Calculated properties

Pbca PdSe2(001) on I4/mmm BaO2(001) was studied in r²SCAN+rVV10 with HSE06 band edges, where its valence offset (film less substrate) equals 0.95 eV. Within r²SCAN, Cs₂KFe(CN)₆ (dicesium potassium hexacyanoferrate(III)) (P2₁/c) is found to have an other spins edge below the valence band top of 0.60 eV and an other spins edge above the conduction band bottom of 3.18 eV. CoNiZnSn (F-43m) was studied in GGA-PBEsol, where its energy of formation equals -0.12 eV/atom. Within PBEsol+SOC, silver incorporated on the zinc sublattice (site 3 of 3) in Zn₃Mo₂O₉ (P2₁/m) (1-in-6 replacement) is found to have a net spin moment of the cell of 0.994 μB, a largest spin moment on one atom of 0.434 μB and a largest orbital moment on one atom, in size of 0.051 μB. Within r²SCAN+rVV10, fcc Al(111) grown on rhombohedral LiPb(01-12) is found to have a work of separation of 1.26 J/m², a shortest distance across of 2.94 Å and a contact potential of 0.292 eV. TaNb₂ (I4/mmm) was studied in r²SCAN, where its states at the Fermi level per eV per atom of its element (Ta 5d) equals 1.10 and its states at the Fermi level per eV per atom of its element (Nb 4d) equals 1.12. CrTi₄N₅ (I4/mmm) was studied in r²SCAN, where its energy of formation equals -1.71 eV/atom. Within r²SCAN, BaCa2Mg9 (R-3m) is found to have a permittivity at 633 nm (ε1) of -13 and a permittivity at 633 nm (ε2) of 11. Within r²SCAN+rVV10, C₁₂H₁₆Cl₂O₂ (P2₁/c) is found to have a quadrupole coupling size (Cl) of 65.3 MHz and a highest NQR line (Cl) of 32.6 MHz. K2TlCaCl6 (P21/c) was studied in r²SCAN+rVV10, where its electrons per atom (filled shells, K 3p) equals 6.0, its band centre from the valence band top (filled shells, K 3p) equals -12.52 eV, its electrons per atom (filled shells, Tl 6s) equals 1.5, its band centre from the valence band top (filled shells, Tl 6s) equals -4.40 eV, its electrons per atom (filled shells, Tl 6p) equals 1.1 and its electrons per atom (filled shells, Cl 3p) equals 5.6. Within B3PW91, Sn₂SSeTe₂ (P2) (remark: doubtful: it includes the strain energy of another functional's geometry) is found to have an energy relative to the C2 order with 100% unlike pairs of 7.676 meV/atom. Within r²SCAN, Sc₂Co₁₂As₇ (P-6) is found to have an electrons per atom (filled shells, As 4p) of 3.8 and a band centre from the Fermi level (filled shells, As 4p) of -5.24 eV. Within MACE-MPA-0 (machine-learned potential), BeAg₂GeSe₄ (Ama2) is found to have a highest zone-centre vibration of the computed cell of 538.0 cm⁻¹ and an energy relative to the I-4 order of 95.63 meV/atom. As measured, Sb2Te3 (R-3m) has an electronic permittivity of 50 (in the basal plane). As measured, Sb2Te3 (trigonal, R-3m) has a refractive index of 9. Within HSE, Sb₂Te₃ (antimony(III) telluride) (P-3m1) is found to have an electronic permittivity of 27.1, a refractive index of 5.20, a birefringence of 1.682, a reflectance below the gap of 0.459 and an electronic polarisability of 35.7 Å³ per formula unit. the interface between Sr(111) and VB(111) was studied in r²SCAN+rVV10, where its work of separation equals 2.12 J/m², its work of adhesion (at most twice the metal's surface energy) equals 0.86 J/m², its contact angle equals 0 degrees and its spacing equals 2.30 Å. Within r²SCAN+U, LiFeGeO₄ (Pnma) is found to have a shear modulus of 69 GPa and a Young's modulus of 173 GPa.